* PdAu3 in P-6m2: CHGNet 0.3.0 (machine-learned potential) unit-cell volume 69.73 Å³, number of formula units Z 1
* NiCu2Al3 in P-3m1: PBE unit-cell volume 77.11 Å³, number of atoms in the cell 6, volume per atom 12.85 Å³
* Sc2Se in P-3m1: MACE-MPA-0 (machine-learned potential) unit-cell volume 68.64 Å³, number of formula units Z 1
* L21 InPd2Sc: r²SCAN unit-cell volume (Z = 4) 280.2 Å³, volume per atom 17.51 Å³